DFT results

## pentlandite-type Co$_8$RhS$_8$
r²SCAN results
V$_{zz}$(Co): -3.23 ×10²¹ V/m²
(V$_{xx}$ − V$_{yy}$)/V$_{zz}$ at the Co site: 0.16
magnitude of e²qQ/h at the Co site: 32.8 MHz
Co NQR frequency ν$_{NQR}$ (highest line): 7.01 MHz
V$_{zz}$(Rh): 0.30 ×10²¹ V/m²
(V$_{xx}$ − V$_{yy}$)/V$_{zz}$ at the Rh site: 0.00

## ZnInAlS4 (I-4)
GGA-PBEsol results
directionally averaged hole effective mass (harmonic mean): 0.479 mₑ
G$_{VRH}$: 23.55 GPa
VRH Young's modulus: 59.48 GPa
elastic tensor component C$_{11}$: 60.35 GPa
elastic tensor component C$_{12}$: 28.99 GPa

## Ir$_3$Pt$_2$Al$_5$ (P4/mmm), (001)-plane biaxial strain: +2%, cell clamped out of plane
r²SCAN results
average distance from each atom to its closest neighbor: 2.652 Å
shortest Pt–X distance (X in the first shell): 2.701 Å
first-shell Pt bond distance (max.): 3.367 Å

## TiPtGe(110) (F$\bar{4}$3m) covered by LaP(100) (Fm$\bar{3}$m), fit 2
r2SCAN+rVV10 results
work of separation: 1.80 J m-2
d$_{min}$ (film–substrate): 2.48 Å
interface dipole: -0.647 eV

## LaCuSnS$_3$ (P2$_1$/m)
r2SCAN shifted to the HSE06 gap results
theoretical onset energy in excess of the band gap E$_g$: 0.44 eV
direct-transition absorption onset at α = 10 × 10⁴ cm⁻¹: 3.11 eV
α$_{dir}$(589 nm): 0.00 per μm
ideal solar cell efficiency η (thickness L = 0.5 μm, direct absorption): 9.8 %

## (010) Mg$_2$LaPt surface (Cmcm), 10.3 Å thick film
mBEEF results
electron work function: 2.71 eV

## TeOF2 (P1)
optPBE-vdW results
remark: without LO-TO splitting
maximum zone-center phonon frequency (no LO-TO splitting): 721 1/cm

## Li4V2OF7 (Cm)
r2SCAN+U results
V$_{zz}$(V): -3.24 ×10²¹ V/m²
(V$_{xx}$ − V$_{yy}$)/V$_{zz}$ at the V site: 0.88
magnitude of e²qQ/h at the V site: 4.07 MHz
V NQR frequency ν$_{NQR}$ (highest line): 0.800 MHz
V$_{zz}$(O): 3.34 ×10²¹ V/m²
(V$_{xx}$ − V$_{yy}$)/V$_{zz}$ at the O site: 0.90

## BaSrTi$_2$O$_6$(100) (I4mm) [perovskite (110)] covered by AgI(110) (F$\bar{4}$3m)
r2SCAN+rVV10 results
work of separation: 0.45 J m-2
d$_{min}$ (film–substrate): 2.22 Å
interface dipole: 0.70 eV

## C$_2$H$_7$N$_4$NaO$_2$ (Pnma)
r2SCAN+rVV10 results
energy offset between the first and second valence bands: 0.00 eV

## Y$_6$BiSb$_2$As$_3$ (C2/m)
r2SCAN+rVV10 results
partial DOS of Y 4d states at E$_F$ per eV and Y atom: 0.14
partial DOS of Bi 6s states at E$_F$ per eV and Bi atom: 0.00
partial DOS of Bi 6p states at E$_F$ per eV and Bi atom: 0.15
partial DOS of Sb 5s states at E$_F$ per eV and Sb atom: 0.00
partial DOS of Sb 5p states at E$_F$ per eV and Sb atom: 0.11
partial DOS of As 4s states at E$_F$ per eV and As atom: 0.00

## Ba$_4$CrCuF$_{12}$ (C2/m)
HSE results
theoretical band gap: 4.06 eV